Simulation summary

According to r2SCAN+rVV10, C4H3Cl4O4Rb (P-1) has an EFG tensor eigenvalue Vzz for Rb of 3.23 ×10²¹ V/m², an EFG asymmetry parameter η at the Rb site of 0.65, a size of the Rb NMR quadrupolar coupling CQ of 10.4 MHz and a highest nuclear quadrupole resonance frequency of rubidium of 5.57 MHz.

At the r2SCAN+rVV10 level, MgMoO6Po (#18) shows an EFG tensor eigenvalue Vzz for Mg of -1.11 ×10²¹ V/m², an EFG asymmetry parameter η at the Mg site of 0.90, a size of the Mg NMR quadrupolar coupling CQ of 5.34 MHz, a highest nuclear quadrupole resonance frequency of magnesium of 1.43 MHz, an EFG tensor eigenvalue Vzz for Mo of -11.7 ×10²¹ V/m² and an EFG asymmetry parameter η at the Mo site of 0.23.

At the r²SCAN level, BaCa4Pd2 (#46) shows an EFG tensor eigenvalue Vzz for Ba of 4.82 ×10²¹ V/m², an EFG asymmetry parameter η at the Ba site of 0.49, a size of the Ba NMR quadrupolar coupling CQ of 27.5 MHz and a highest nuclear quadrupole resonance frequency of barium of 14.3 MHz.

According to r²SCAN, SbSc6Sn2 (#189) has an EFG tensor eigenvalue Vzz for Sn of 6.16 ×10²¹ V/m², an EFG asymmetry parameter η at the Sn site of 0.00, an EFG tensor eigenvalue Vzz for Sb of -10.2 ×10²¹ V/m², an EFG asymmetry parameter η at the Sb site of 0.00, a size of the Sb NMR quadrupolar coupling CQ of 134 MHz and a highest nuclear quadrupole resonance frequency of antimony of 40.1 MHz.

According to r²SCAN, ZnGa5Al4 (C2/m) has an EFG tensor eigenvalue Vzz for Zn of 3.02 ×10²¹ V/m², an EFG asymmetry parameter η at the Zn site of 0.45, a size of the Zn NMR quadrupolar coupling CQ of 8.90 MHz and a highest nuclear quadrupole resonance frequency of zinc of 2.57 MHz.

According to r2SCAN+U, Ba3Hf2VO9 (C2/m) has an EFG tensor eigenvalue Vzz for Hf of 7.35 ×10²¹ V/m², an EFG asymmetry parameter η at the Hf site of 0.07, a size of the Hf NMR quadrupolar coupling CQ of 599 MHz, a highest nuclear quadrupole resonance frequency of hafnium of 128 MHz, an EFG tensor eigenvalue Vzz for V of 4.21 ×10²¹ V/m² and an EFG asymmetry parameter η at the V site of 0.01.

According to r2SCAN+U+rVV10, Cl6Li2MnRb (#1) has an EFG tensor eigenvalue Vzz for Rb of -2.60 ×10²¹ V/m², an EFG asymmetry parameter η at the Rb site of 0.45, a size of the Rb NMR quadrupolar coupling CQ of 8.39 MHz, a highest nuclear quadrupole resonance frequency of rubidium of 4.33 MHz, an EFG tensor eigenvalue Vzz for Mn of -1.73 ×10²¹ V/m² and an EFG asymmetry parameter η at the Mn site of 0.06.

According to r²SCAN, ordered RuSn0.5Ge0.5 (#123) has an EFG tensor eigenvalue Vzz for Ge of -0.58 ×10²¹ V/m², an EFG asymmetry parameter η at the Ge site of 0.00, a size of the Ge NMR quadrupolar coupling CQ of 2.76 MHz and a highest nuclear quadrupole resonance frequency of germanium of 0.460 MHz.